Calculated properties

## Ni2 Sb1 Zn1 in Fm-3m, no. 225
BEEF-vdW results
conventional cell volume: 229.9 Å³
number of atoms in the cell: 16

## Ag1 C2 I1 Sc4 in P2/m, no. 10
r2SCAN+rVV10 results
unit cell volume (Z = 1): 143.5 Å³

## Fe1 Hf1 Mn1 Nb1 in F-43m, no. 216
r2SCAN meta-GGA results
unit cell volume: 236.2 Å³
number of atoms in the cell: 16
volume per atom: 14.76 Å³

## Ge4 Pb1 Se1 Te4 in I4/mmm, no. 139
r2SCAN meta-GGA results
volume of the conventional unit cell (Z = 2): 547.4 Å³
volume per atom: 27.37 Å³

## Ca2 Ga1 Ru1 in R3m, no. 160
HSE06 hybrid DFT results
volume of the unit cell (hexagonal axes, Z = 3): 343.2 Å³

## Al1 As6 Ga2 In3 in P3m1, no. 156
DFT (PBEsol) results
cell volume V: 305.0 Å³
number of formula units Z: 1

## Ag3 Sc2 in I4/mmm, no. 139
r2SCAN+D3(BJ)-ATM results
unit-cell volume (10 atoms): 189.3 Å³
volume per atom: 18.93 Å³

## PrOsH5 in Cmcm
r2SCAN meta-GGA results
unit cell volume (Z = 4): 269.6 Å³
volume per atom: 9.630 Å³

## K2 S1 Se3 Y2 in Cm, no. 8
r2SCAN meta-GGA results
volume of the conventional unit cell: 458.8 Å³
number of formula units Z: 2

## B2 Sc1 W1 in Amm2, no. 38
r2SCAN meta-GGA results
cell volume V (8 atoms): 90.73 Å³

## antifluorite lithium sulfide
optB88-vdW results
volume of the unit cell (Z = 4): 185.7 Å³

## Ru6 Ta1 Ti5 in Cmmm, no. 65
r2SCAN meta-GGA results
unit cell volume (Z = 2): 352.4 Å³

## Al5 In2 in C2/m, no. 12
DFT-LDA results
unit cell volume (Z = 2): 263.2 Å³

## Ba1 Be2 O4 Zn1 in P-62c, no. 190
r2SCAN meta-GGA results
cell volume (Z = 2): 193.0 Å³

## O5 Ti1 V2 in Cmcm, no. 63
HSE06 hybrid DFT results
conventional cell volume (32 atoms): 362.8 Å³

## K3Ta2TcO8F in Cmmm
r2SCAN meta-GGA results
unit cell volume (Z = 2): 380.4 Å³

## Ge1 P1 Rh2 Y1 in I4mm, no. 107
HISS results
unit cell volume (10 atoms): 159.8 Å³

## Ba2 O5 Sc2 in Ima2, no. 46
r2SCAN meta-GGA results
unit cell volume (36 atoms): 587.2 Å³

## Cd1 Hg2 Te4 Zn1 in I-4, no. 82
MACE-MPA-0 (machine-learned potential) results
unit-cell volume: 560.0 Å³
number of atoms in the cell: 16

## matlockite-type CaIF
vdW-DF-cx results
unit cell volume: 141.6 Å³
number of formula units Z: 2
volume per atom: 23.60 Å³

## Ag5 Al4 Co1 in P4/mmm, no. 123
BEEF-vdW results
volume of the unit cell (Z = 1): 167.1 Å³

## potassium hexafluoroiridate(IV) (K2IrF6) in P-3m1, no. 164
r2SCAN meta-GGA results
unit-cell volume (9 atoms): 132.0 Å³

## Mo1 Ta1 in Fd-3m, no. 227
OFR2 results
volume of the conventional unit cell: 263.3 Å³
number of formula units Z: 8
volume per atom: 16.46 Å³

## P1 Te1 Ti1 in Immm, no. 71
PET-OMat-S (machine-learned potential) results
volume of the unit cell: 228.7 Å³
number of formula units Z: 4